First-principles data

At the GGA-PBE level, rhombohedral bismuth ferrite shows a unit cell volume (hexagonal axes) of 383.1 Å³ and a number of formula units Z of 6.
According to MS-PBEl, BaCl4F2Si (space group I4/mmm, no. 139) has a volume of the conventional unit cell (Z = 2) of 489.5 Å³.
According to RPBE, Ru2Ge3 (space group P-4c2) has a unit cell volume (20 atoms) of 317.8 Å³ and a volume per atom of 15.89 Å³.
At the rSCAN level, AlGaSSeTe (space group P1, no. 1) shows a conventional cell volume (20 atoms) of 535.0 Å³.
At the SevenNet-l3i5 (machine-learned potential) level, Bi2Hf3P2Ti (space group P3m1, no. 156) shows a unit cell volume of 169.0 Å³ and a number of formula units Z of 1.
According to SevenNet-l3i5 (machine-learned potential), AlGaO6Sc2 (space group R3, no. 146) has a volume of the conventional unit cell (hexagonal axes, 30 atoms) of 315.6 Å³ and a volume per atom of 10.52 Å³.
According to r²SCAN+rVV10, ilmenite-type sodium niobate has a cell volume (hexagonal axes, Z = 6) of 378.3 Å³.
At the GGA-PBE level, LiMg3MnTe5 (space group C2221) shows a unit-cell volume (Z = 4) of 1317 Å³.
At the GGA-PBEsol level, Al4AsB4P2Sb5 (space group P1, no. 1) (remark: doubtful: it relaxed to a cell whose proportions differ from the given one's by over 8%) shows a volume of the unit cell of 324.0 Å³ and a number of atoms in the cell of 16.
At the r²SCAN level, cadmium selenide (space group Fm-3m, no. 225) shows a unit cell volume (8 atoms) of 184.3 Å³.
According to rev-vdW-DF2, MoNb2Se8W (space group Pmm2, no. 25) has a unit-cell volume of 254.4 Å³ and a number of formula units Z of 1.
According to r²SCAN, Cd3Hg3S5Se (space group P3m1, no. 156) has a conventional cell volume of 316.3 Å³, a number of formula units Z of 1 and a volume per atom of 26.36 Å³.